DFT results

## MgZn3Te4 in Pmn21
r²SCAN+rVV10 results
unit-cell volume: 470.9 Å³
number of formula units Z: 2

## MnCdAl4O8 in F-43m
SCAN results
unit-cell volume: 567.3 Å³
number of atoms in the cell: 56
volume per atom: 10.13 Å³

## PdNiGeSi in Pmn21
SevenNet-0 (machine-learned potential) results
remark: doubtful: it relaxed to a cell whose proportions differ from the given one's by over 8%
unit-cell volume: 114.2 Å³
number of formula units Z: 2
volume per atom: 14.28 Å³

## HfTa3Ga4Sb4 in I4mm
HSE06 results
unit-cell volume (24 atoms): 467.3 Å³
volume per atom: 19.47 Å³

## Sr2ZrSnO6 in I4/m
SevenNet-l3i5 (machine-learned potential) results
unit-cell volume: 281.8 Å³
number of atoms in the cell: 20

## LuInO3 in Ibca
HSE06 results
unit-cell volume: 1086 Å³
number of formula units Z: 16

## Zn3SnTe4 in I-42m
PBEsol results
unit-cell volume: 505.4 Å³
number of atoms in the cell: 16

## Ti2IrSi2 in Immm
LDA results
unit-cell volume: 142.9 Å³
number of atoms in the cell: 10
volume per atom: 14.29 Å³

## KMnCrF6 in P4/nmm
PBE results
unit-cell volume (18 atoms): 268.4 Å³

## ZrMoSeSTe2 in P3m1
rev-vdW-DF2 results
unit-cell volume: 143.9 Å³
number of atoms in the cell: 6

## KBiSe2 in R-3m
HSE06 results
unit-cell volume (hexagonal axes, 12 atoms): 365.8 Å³

## YGaB2O6 in R-3
r2SCAN results
unit-cell volume (hexagonal axes): 304.5 Å³
number of formula units Z: 3
volume per atom: 10.15 Å³

## CaWO4 in I41/a
SevenNet-l3i5 (machine-learned potential) results
unit-cell volume: 326.6 Å³
number of atoms in the cell: 24

## CuSn5O6 in P4mm
LDA results
unit-cell volume: 192.5 Å³
number of atoms in the cell: 12

## Ga3BP4 in P-4m2
LDA results
unit-cell volume (Z = 1): 141.5 Å³

## ordered YIn0.2Al0.8 in P4/mmm
r2SCAN results
unit-cell volume: 240.3 Å³
number of atoms in the cell: 10